Computed values

| crystal | space group | theory | density of states at the Fermi level [per eV per atom] |
|---|---|---|---|
| tetragonal Ga₁₀PdCa₂ | I4/mmm | r2SCAN meta-GGA | 0.27 |
| orthorhombic CoHfSc₂ | Cmcm | r2SCAN meta-GGA | 0.67 |
| LaAuZn4 | Cmcm | r2SCAN meta-GGA | 0.55 |
| orthorhombic U₂CeO₆ | Immm | r²SCAN+U | 0.24 |
| Ca2Rh2AsP | Pmc21 | r2SCAN meta-GGA | 0.66 |
| tetragonal Al₂La₃O₇ | I4/mmm | r2SCAN meta-GGA | 0.19 |
| Au4Al | I4/m | r2SCAN meta-GGA | 0.25 |
| rhombohedral Zn₂Hf₃Sc₂ | R3m | r2SCAN meta-GGA | 0.49 |
| tetragonal BiAu₂Er₅ | I4/mcm | r2SCAN meta-GGA | 0.78 |
| tetragonal AlPt₂ScLa | I4̄m2 | r2SCAN meta-GGA | 0.83 |
| AlB2-type LuB₂ | - | r2SCAN meta-GGA | 0.26 |
| monoclinic RhCu₂Se₂S | C2/m | r2SCAN meta-GGA | 0.51 |
| orthorhombic AlRuSc | Pnma | r2SCAN meta-GGA | 0.58 |
| tetragonal RhMg₈ | I4/mmm | r2SCAN meta-GGA | 0.31 |
| tetragonal Ag₂Mg₂Ba | I4/mmm | r2SCAN meta-GGA | 0.50 |
| CaLaNi8B2 | P6/mmm | r2SCAN meta-GGA | 0.30 |
| tetragonal Ir₄Rh₅Cr₄ | I4/m | r2SCAN meta-GGA | 0.86 |
| W3Al4 | I4/mmm | r2SCAN meta-GGA | 0.57 |
| rhombohedral InPd₆Ba₂B | R3̄m | r2SCAN meta-GGA | 0.41 |
| orthorhombic Bi₃La | Cmcm | r²SCAN+rVV10 | 0.54 |
| CaMgAu2Al | I-4m2 | r2SCAN meta-GGA | 0.49 |
| HfZr3Si4 | Pm | r2SCAN meta-GGA | 0.21 |
| trigonal W₅Ta₄ | P3̄m1 | r2SCAN meta-GGA | 0.59 |
| monoclinic Hf₂Sc₂C₃ | C2/m | r2SCAN meta-GGA | 0.44 |
| tetragonal AlPd₉V₂ | P4/mmm | r2SCAN meta-GGA | 0.58 |
| trigonal Au₂RhMg₆ | P3̄m1 | r2SCAN meta-GGA | 0.33 |
| U2Pd2Sn | P4/mbm | r2SCAN meta-GGA | 1.00 |
| rhombohedral RuCa₃O₆ | R3̄ | r2SCAN meta-GGA | 0.48 |
| orthorhombic Pt₃Ir₃Hf₂ | Pmmm | r2SCAN meta-GGA | 0.50 |
| tetragonal AlFe₅V₄ | P4/mmm | r2SCAN meta-GGA | 0.63 |
| orthorhombic PdIrLa | Imma | r2SCAN meta-GGA | 0.59 |
| MgNi | Fd-3m | r2SCAN meta-GGA | 0.72 |